Calculated properties

compound & symmetry & functional & ν of the strongest IR band [cm-1] & integrated intensity of the strongest infrared absorption band [km/mol] & combined IR intensity of all vibrational modes [km/mol] & maximum polar-mode LO frequency ωLO [cm-1] \\
\hline
NH4NiPO4·H2O & Pmn21 & r²SCAN+U+rVV10 and HSE06 & 2924 & 1910 & 12401 & 3584 \\
Ba2Ag2AsP & P-6m2, No. 187 & r²SCAN+rVV10 and r²SCAN & 203 & 725 & 1873 & 231 \\
NASICON NaTi2(PO4)3 & - & DFT-r2SCAN & 993 & 6293 & 28141 & 1247 \\
Mn(PO4)F & P-1, No. 2 & r²SCAN+U and HSE06 & 969 & 2468 & 9913 & 1181 \\
Ag2CuFeF7 & C2/c, No. 15 & r²SCAN+U and HSE06 & 480 & 594 & 2909 & 582 \\
Mn(H2PO4)2·4H2O & P-1, No. 2 & r²SCAN+U+rVV10 and HSE06 & 2786 & 6035 & 31706 & 3769 \\
Ag3WO3F3 & R3, No. 146 & DFT-r2SCAN & 766 & 2471 & 4630 & 894 \\
In2SnSe5 & P1, No. 1 & r²SCAN+rVV10 and r²SCAN & 232 & 161 & 1312 & 266 \\
Er2Co(SO4)2(TeO3)2 & P-1 & r²SCAN+U and HSE06 & 1160 & 2262 & 14057 & 1227 \\
MgTi2O2(PO4)2 & P21/c & DFT-r2SCAN & 697 & 3605 & 19455 & 1219 \\
Ge3F8 & P21/c, No. 14 & r²SCAN+rVV10 and r²SCAN & 279 & 462 & 4075 & 680 \\
MgTiO(BO3) & P21/c, No. 14 & r²SCAN+U and HSE06 & 1145 & 1303 & 6084 & 1468 \\
BaLa2O4 & Fd-3m, No. 227 & DFT-r2SCAN & 206 & 2161 & 5743 & 492 \\
Ba2LaRuO6 & R-3 & r²SCAN and HSE06 & 491 & 5114 & 13700 & 694 \\
LaNiO2(O2) & P-1, No. 2 & r²SCAN+U and HSE06 & 603 & 1336 & 3432 & 737 \\
Al(OH)2Cl·2H2O & C2/c, No. 15 & r²SCAN+rVV10 and r²SCAN & 3484 & 2444 & 10113 & 3758 \\
Mg5CdO6 & C2/m, No. 12 & DFT-r2SCAN & 317 & 1455 & 7337 & 684 \\
Li7TaO6 & R3, No. 146 & DFT-r2SCAN & 536 & 1784 & 9417 & 797 \\
ZrMo2O8 & P-31c & r²SCAN+rVV10 and r²SCAN & 751 & 7483 & 15549 & 1021 \\
orthorhombic SrGe2 & - & DFT-r2SCAN & 113 & 133 & 435 & 289 \\
Ni(VO)2(PO4)2 & P21/c, No. 14 & r²SCAN+U and HSE06 & 798 & 3524 & 17598 & 1239 \\
V2Si2O7 & P-1, No. 2 & r²SCAN+U and HSE06 & 896 & 2148 & 10569 & 1289 \\
Zn4In2O7 & P63/mmc, No. 194 & DFT-r2SCAN & 321 & 3132 & 7182 & 759 \\
KNd(SO4)2 & P-1, No. 2 & DFT-r2SCAN & 1151 & 1762 & 7496 & 1260 \\